Computed values

With DFT-r2SCAN, we obtain for La<sub>2</sub>GeMoO<sub>8</sub> [I-4, no. 82] (remark: signs depend on the cell's orientation) an e14 coefficient of -0.91 C/m2, an e15 coefficient of -0.22 C/m2, an e31 coefficient of 0.02 C/m2 and an e36 coefficient of -0.99 C/m2.

With r2SCAN+U and HSE06, we obtain for WCoCa<sub>2</sub>O<sub>6</sub> [R3, no. 146] (remark: signs depend on the cell's orientation) an e11 coefficient of -0.03 C/m2, an e14 coefficient of -0.04 C/m2, an e15 coefficient of 0.42 C/m2, an e22 coefficient of 0.05 C/m2, an e31 coefficient of 0.45 C/m2 and an e33 coefficient of 4.63 C/m2.

With DFT-r2SCAN, we obtain for Mg<sub>4</sub>B<sub>6</sub>O<sub>12</sub>S [I-43m, no. 217] (remark: signs depend on the cell's orientation) an e14 coefficient of 0.40 C/m2.

With DFT-r2SCAN, we obtain for BaPt2S3 [P41212] (remark: signs depend on the cell's orientation) an e14 coefficient of 0.00 C/m2.

With r2SCAN+rVV10 and PBEsol+U, we obtain for MnMgTe<sub>2</sub> [P-4m2, no. 115] (remark: signs depend on the cell's orientation) an e15 coefficient of -0.11 C/m2 and an e31 coefficient of -0.08 C/m2.

Calculations on Ca4Mg3H14 [P-62m] with DFT-r2SCAN (remark: signs depend on the cell's orientation) yield an e11 coefficient of -0.58 C/m2.

Calculations on Ag2SiS3 [Cc] with DFT-r2SCAN (remark: signs depend on the cell's orientation) yield an e31 coefficient of -0.25 C/m2, an e32 coefficient of 0.05 C/m2, an e33 coefficient of 0.25 C/m2 and an e35 coefficient of -0.01 C/m2.

With r2SCAN+rVV10 and r2SCAN, we obtain for SrAg2SnSe3S [P1] (remark: signs depend on the cell's orientation) an e21 coefficient of 0.02 C/m2, an e22 coefficient of -0.09 C/m2, an e23 coefficient of -0.05 C/m2, an e24 coefficient of 0.08 C/m2, an e25 coefficient of -0.09 C/m2 and an e26 coefficient of 0.02 C/m2.

With r2SCAN+U and HSE06, we obtain for LaCuFeO<sub>6</sub> [P1, no. 1] (remark: signs depend on the cell's orientation) an e11 coefficient of 0.38 C/m2, an e12 coefficient of -0.05 C/m2, an e13 coefficient of -0.10 C/m2, an e14 coefficient of -0.06 C/m2, an e15 coefficient of -0.25 C/m2 and an e16 coefficient of -0.18 C/m2.

With r2SCAN+U and HSE06, we obtain for MnGaMoO6 [P42nm] (remark: signs depend on the cell's orientation) an e15 coefficient of -0.29 C/m2, an e31 coefficient of -0.16 C/m2 and an e33 coefficient of 0.03 C/m2.

With DFT-r2SCAN, we obtain for LiNaB<sub>4</sub>O<sub>7</sub> [Fdd2, no. 43] (remark: signs depend on the cell's orientation) an e15 coefficient of -0.15 C/m2, an e24 coefficient of 0.17 C/m2, an e31 coefficient of -0.13 C/m2, an e32 coefficient of 0.52 C/m2 and an e33 coefficient of -0.35 C/m2.

With r2SCAN+rVV10 and r2SCAN, we obtain for As<sub>2</sub>S<sub>5</sub> [Fdd2, no. 43] (remark: signs depend on the cell's orientation) an e15 coefficient of -0.15 C/m2, an e24 coefficient of 0.15 C/m2, an e31 coefficient of -0.17 C/m2, an e32 coefficient of -0.01 C/m2 and an e33 coefficient of 0.03 C/m2.

With DFT-r2SCAN, we obtain for KBiP2S6 [P21, monoclinic] (remark: signs depend on the cell's orientation) an e14 coefficient of 0.05 C/m2, an e16 coefficient of -0.43 C/m2, an e21 coefficient of -0.67 C/m2, an e22 coefficient of -1.08 C/m2, an e23 coefficient of -0.25 C/m2 and an e25 coefficient of -0.01 C/m2.

Calculations on La4Bi2O9 [P1] with DFT-r2SCAN (remark: signs depend on the cell's orientation) yield an e21 coefficient of 0.00 C/m2, an e22 coefficient of -0.55 C/m2, an e23 coefficient of 0.09 C/m2, an e24 coefficient of 0.32 C/m2, an e25 coefficient of 0.63 C/m2 and an e26 coefficient of -0.45 C/m2.

With DFT-r2SCAN, we obtain for Ag6Mo2O7ClF3 [P3m1] (remark: signs depend on the cell's orientation) an e15 coefficient of -0.16 C/m2, an e22 coefficient of 0.01 C/m2, an e31 coefficient of 0.03 C/m2 and an e33 coefficient of 0.04 C/m2.

Calculations on sphalerite-type CdSe with r2SCAN+rVV10 and r2SCAN (remark: signs depend on the cell's orientation) yield an e14 coefficient of 0.21 C/m2.

With r2SCAN+rVV10 and r2SCAN, we obtain for SnCdAg<sub>2</sub>Se<sub>2</sub>S<sub>2</sub> [C2, no. 5] (remark: signs depend on the cell's orientation) an e14 coefficient of -0.18 C/m2, an e16 coefficient of 0.22 C/m2, an e21 coefficient of 0.21 C/m2, an e22 coefficient of 0.00 C/m2, an e23 coefficient of -0.27 C/m2 and an e25 coefficient of -0.15 C/m2.

Calculations on ZnSrOSe [Cmc2<sub>1</sub>, no. 36] with DFT-r2SCAN (remark: signs depend on the cell's orientation) yield an e15 coefficient of -0.30 C/m2, an e24 coefficient of -0.32 C/m2, an e31 coefficient of -0.09 C/m2, an e32 coefficient of -0.24 C/m2 and an e33 coefficient of 0.00 C/m2.

With r2SCAN+rVV10 and r2SCAN, we obtain for Tl3NbSe4 [I-43m] (remark: signs depend on the cell's orientation) an e14 coefficient of -0.47 C/m2.

Calculations on Bi<sub>2</sub>BaF<sub>12</sub> [P1, no. 1] with r2SCAN+rVV10 and r2SCAN (remark: signs depend on the cell's orientation) yield an e21 coefficient of 0.05 C/m2, an e22 coefficient of 0.02 C/m2, an e23 coefficient of 0.11 C/m2, an e24 coefficient of -0.23 C/m2, an e25 coefficient of -0.16 C/m2 and an e26 coefficient of 0.04 C/m2.

Calculations on Sr<sub>2</sub>P<sub>7</sub>Br [P2<sub>1</sub>3, no. 198] with DFT-r2SCAN (remark: signs depend on the cell's orientation) yield an e14 coefficient of 0.90 C/m2.

With r2SCAN+rVV10 and r2SCAN, we obtain for CdMg<sub>4</sub>Se<sub>5</sub> [P3m1, no. 156] (remark: signs depend on the cell's orientation) an e15 coefficient of 0.15 C/m2, an e22 coefficient of -0.01 C/m2, an e31 coefficient of 0.20 C/m2 and an e33 coefficient of -0.45 C/m2.

Calculations on NbInO<sub>4</sub> [Pnc2, no. 30] with DFT-r2SCAN (remark: signs depend on the cell's orientation) yield an e15 coefficient of 0.38 C/m2, an e24 coefficient of 2.07 C/m2, an e31 coefficient of 0.45 C/m2, an e32 coefficient of 0.59 C/m2 and an e33 coefficient of 1.15 C/m2.

With r2SCAN+rVV10 and r2SCAN, we obtain for MgSrBaAsP [Cmc2<sub>1</sub>, no. 36] (remark: signs depend on the cell's orientation) an e15 coefficient of 0.08 C/m2, an e24 coefficient of 0.29 C/m2, an e31 coefficient of -0.01 C/m2, an e32 coefficient of 0.45 C/m2 and an e33 coefficient of -0.69 C/m2.

Calculations on RhF<sub>4</sub> [Fdd2, no. 43] with PBEsol+U (remark: signs depend on the cell's orientation) yield an e15 coefficient of -0.07 C/m2, an e24 coefficient of -0.02 C/m2, an e31 coefficient of -0.15 C/m2, an e32 coefficient of -0.17 C/m2 and an e33 coefficient of -0.23 C/m2.

With r2SCAN+rVV10 and r2SCAN, we obtain for C<sub>9</sub>H<sub>20</sub>Br<sub>5</sub>N [I-4, no. 82] (remark: signs depend on the cell's orientation) an e14 coefficient of -0.04 C/m2, an e15 coefficient of 0.01 C/m2, an e31 coefficient of 0.04 C/m2 and an e36 coefficient of -0.03 C/m2.

Calculations on LaYSb2O8 [I-4] with DFT-r2SCAN (remark: signs depend on the cell's orientation) yield an e14 coefficient of -0.13 C/m2, an e15 coefficient of 0.00 C/m2, an e31 coefficient of -0.07 C/m2 and an e36 coefficient of -0.09 C/m2.

Calculations on ZnMg<sub>2</sub>O<sub>3</sub> [Cmc2<sub>1</sub>, no. 36] with DFT-r2SCAN (remark: signs depend on the cell's orientation) yield an e15 coefficient of -0.43 C/m2, an e24 coefficient of -0.44 C/m2, an e31 coefficient of -0.64 C/m2, an e32 coefficient of -0.65 C/m2 and an e33 coefficient of 1.53 C/m2.

With DFT-r2SCAN, we obtain for Al<sub>2</sub>Cu<sub>2</sub>TeSe<sub>3</sub> [C2, no. 5] (remark: signs depend on the cell's orientation) an e14 coefficient of 0.01 C/m2, an e16 coefficient of 0.01 C/m2, an e21 coefficient of 0.04 C/m2, an e22 coefficient of -0.01 C/m2, an e23 coefficient of -0.01 C/m2 and an e25 coefficient of -0.01 C/m2.

With r2SCAN+rVV10 and r2SCAN, we obtain for MgCd4Te5 [R3m] (remark: signs depend on the cell's orientation) an e15 coefficient of 0.05 C/m2, an e22 coefficient of 0.09 C/m2, an e31 coefficient of 0.06 C/m2 and an e33 coefficient of -0.13 C/m2.

Calculations on Zr<sub>2</sub>La<sub>2</sub>O<sub>7</sub> [Cmc2<sub>1</sub>, no. 36] with DFT-r2SCAN (remark: signs depend on the cell's orientation) yield an e15 coefficient of 0.18 C/m2, an e24 coefficient of -0.06 C/m2, an e31 coefficient of -1.51 C/m2, an e32 coefficient of 4.30 C/m2 and an e33 coefficient of 1.24 C/m2.

Calculations on AgCuGa2Se2Te2 [C2, no. 5] with r2SCAN+rVV10 and r2SCAN (remark: signs depend on the cell's orientation) yield an e14 coefficient of 0.00 C/m2, an e16 coefficient of 0.06 C/m2, an e21 coefficient of -0.07 C/m2, an e22 coefficient of 0.00 C/m2, an e23 coefficient of 0.05 C/m2 and an e25 coefficient of 0.01 C/m2.